Computed values

Q: What does r2SCAN+rVV10 give for BaAu2SnSeS3 (space group P1) (absolute temperature 300 K)?
A: The 100 × F_cubic/F_harmonic at classical thermal displacements is 22, the percentage contribution of four-phonon processes to the scattering of heat-carrying phonons is 14 and the percentage of κ_lat carried by phonon coherences is 8.